We ran PET-OMat-S (machine-learned potential) on CrVAs2 (P-3m1) and found that its volume of the conventional unit cell (Z = 1) is 63.33 Å³. We ran r2SCAN+U on double perovskite CaMnTi2O6 (P42mc) and found that its unit cell volume is 432.0 Å³, its number of atoms in the cell is 40 and its volume per atom is 10.80 Å³. When BeGaAsTe (P2221) is calculated with r2SCAN+rVV10, the unit cell volume (32 atoms) is 720.0 Å³. We ran PET-OMAD-S (machine-learned potential) on Pb2SSe (Pmm2) and found that its unit cell volume is 108.5 Å³ and its number of formula units Z is 1. When NaGe2O2(AsO4) (C2/c) is calculated with DFT-r2SCAN, the conventional cell volume is 511.2 Å³, the number of atoms in the cell is 40 and the volume per atom is 12.78 Å³. When hafnium zirconate (C2/m) is calculated with DFT-PBEsol, the unit cell volume is 335.7 Å³ and the number of atoms in the cell is 24. When YbCoC2 (Amm2) is calculated with DFT-r2SCAN, the cell volume is 93.52 Å³ and the number of atoms in the cell is 8. When Hg7STe6 (R-3m) is calculated with DFT-PBEsol, the unit-cell volume (hexagonal axes) is 1094 Å³ and the number of atoms in the cell is 42. When ZrSe5 (Cmcm) is calculated with rVV10, the unit-cell volume is 650.9 Å³ and the number of formula units Z is 4. When Sr4CaHg (P4/mmm) is calculated with r2SCAN-L, the unit cell volume is 268.4 Å³, the number of formula units Z is 1 and the volume per atom is 44.73 Å³. We ran r2SCAN-L on antimonic oxide (C2/c) and found that its unit cell volume (Z = 4) is 326.0 Å³. We ran DFT-PBE on TmScS3 (Pnma) and found that its volume of the conventional unit cell is 420.2 Å³ and its number of atoms in the cell is 20.